Computed values

r2SCAN+rVV10 gives K3Y2PuSe6 (space group C2/m) a magnetisation of 0.17 T. r²SCAN gives ScCo$_3$As$_2$ (scandium cobalt arsenide) (space group C2/m, no. 12) a magnetisation of 0.032 T and a spin polarisation at Fermi level of 28 %. r²SCAN predicts that Ca4RhO6 (space group R-3c) has a magnetisation of 0.084 T and a spin polarisation at Fermi level of -100 %. r2SCAN+rVV10 predicts that KCeBr$_4$ (potassium cerium bromide) (space group C2/m, no. 12) has a magnetisation of 0.053 T. r²SCAN predicts that LaScSb (lanthanum scandium antimonide) (space group I4/mmm, no. 139) has a magnetisation of 0.24 T, a size of the spin polarisation at Fermi level of 28 % and a lead of parallel spins over the best other order of 7 meV per magnetic atom. r²SCAN gives HfTaFeCo (space group F-43m) a magnetisation of 0.38 T and a spin polarisation at Fermi level of 58 %. r²SCAN gives Mn$_2$RhGe (manganese rhodium germanide) (space group F$\bar{4}$3m, no. 216) a magnetisation of 0.065 T and a spin polarisation at Fermi level of -28 %. r²SCAN gives Y$_2$Co$_4$Ge$_3$P (space group P4mm, no. 99) a magnetisation of 0.12 T and a spin polarisation at Fermi level of 23 %. r2SCAN+rVV10 predicts that Cs$_2$MnTiTe$_4$ (cesium manganese titanium telluride) (space group Fddd, no. 70) has a magnetisation of 0.18 T. r²SCAN predicts that GdNi$_4$RhH$_7$ (gadolinium nickel rhodium hydride) (space group F$\bar{4}$3m, no. 216) has a magnetisation of 0.70 T and a spin polarisation at Fermi level of 64 %. r2SCAN+U predicts that Li$_6$CrCl$_8$ (lithium chromium chloride) (space group I4/mmm, no. 139) has a magnetisation of 0.17 T. r2SCAN+U gives CrPaF6 (space group I4/mmm) a magnetisation of 0.37 T. r²SCAN gives intermetallic Ni$_{14}$CuGa (space group Amm2, no. 38) a magnetisation of 0.61 T and a spin polarisation at Fermi level of -67 %. r²SCAN gives intermetallic LaZrSn (space group P4/nmm, no. 129) a magnetisation of 0.047 T and a spin polarisation at Fermi level of -26 %. r²SCAN gives intermetallic VFePt$_6$ (space group P4/mmm, no. 123) a magnetisation of 0.61 T and a spin polarisation at Fermi level of 3 %. r2SCAN+U predicts that CdIn₂UCl₈ (cadmium indium uranium chloride) (space group P2/m, #10) has a magnetisation of 0.060 T.